Simulation summary

KV5Se8 in Cm, at 600 K by r2SCAN → median speed (heat carriers along the worst direction) 1.5 km/s, median lifetime (heat carriers along the worst direction) 5.9 ps
triclinic C24H44Cu2O10 in P-1 by r2SCAN+rVV10 → elastic constant (C44) 5.7 GPa, elastic constant (C55) 4.9 GPa, elastic constant (C66) 4.9 GPa, elastic constant (C14) 0.1 GPa, elastic constant (C15) -0.4 GPa, elastic constant (C16) 0.9 GPa
trigonal thallium scandium vanadium chloride (TlScVCl6) in P-31c by r2SCAN+U+rVV10 → energy above hull 23 meV/atom, density 3.39 g/cm³, formation energy with spin-orbit coupling -1.850 eV/atom
Ba2PdAu3Al4 in P-4m2 by r2SCAN → electrons per atom (filled shells, Al 3p) 2.4, band centre from the Fermi level (filled shells, Al 3p) -2.81 eV
rhombohedral sodium thallium chromium bromide (Na2TlCrBr6) in R3 by r2SCAN+U+rVV10 shifted to the HSE06 gap → refractive index at long wavelengths 1.99, electronic permittivity 3.96, refractive index at 589 nm 2.13, birefringence at long wavelengths 0.008, birefringence at 589 nm 0.018, onset of direct absorption at 1 per μm 2.55 eV
SrSn3Ti4O12 in Amm2 by LDA → calculated band gap 1.17 eV
monoclinic sodium beryllium aluminum telluride (NaBeAlTe3) in Cc, (111) slab by r2SCAN+rVV10 → surface energy 0.42 J/m²
Si0.93Mg0.07O0.246N1.122 glass by r2SCAN+rVV10 (remark: a learned potential made the glass; this method failed its lab check; its conductivities tend to be low) → Allen-Feldman thermal conductivity (100 K) 0.475 W/(m K), Allen-Feldman thermal conductivity (150 K) 0.772 W/(m K), Allen-Feldman thermal conductivity (200 K) 1.00 W/(m K), Allen-Feldman thermal conductivity (250 K) 1.17 W/(m K), Allen-Feldman thermal conductivity (400 K) 1.48 W/(m K), Allen-Feldman thermal conductivity (500 K) 1.59 W/(m K)
orthorhombic strontium indium germanide (Sr4In3Ge) in Pmm2 by r2SCAN → log moment slope with log volume 0.34, hydrostatic bulk modulus 31.8 GPa
monoclinic copper gallium sulfide (Cu2GaS3) in Cc by r2SCAN → density 4.46 g/cm³, energy above competing phases -4 meV/atom, cohesive energy 3.83 eV/atom, states at Fermi level 0.50 per eV per atom
trigonal Li-Zn-Al compound Li5Zn2Al2 in P-3m1 by r2SCAN → electrons per atom (filled shells, Zn 3d) 10, band centre from the Fermi level (filled shells, Zn 3d) -7.33 eV, electrons per atom (filled shells, Al 3p) 3.2, band centre from the Fermi level (filled shells, Al 3p) -2.26 eV
RhPd2Pt6 in C2/m by r2SCAN → states at the Fermi level 1.17 per eV per atom
monoclinic copper mercury indium sulfide (Cu2HgIn2S5) in Cm, (001) slab, outermost layer Cu, subsurface S and, on the other side, outermost layer S, subsurface Cu by r2SCAN → mean surface energy 0.52 J/m², mean tensile surface stress averaged over directions 0.5 N/m
hexagonal zirconium iron gallium silicide (Zr3Fe3Ga2Si) in P-62m by r2SCAN → shear modulus 73 GPa, Young's modulus 184 GPa
monoclinic ordered TaSi0.5Ge1.5 in Cm by PET-OMAD-S (machine-learned potential) → bulk modulus 156 GPa
orthorhombic Sr5SiSb2 in Pnma by r2SCAN+rVV10 → energy of formation -0.99 eV per atom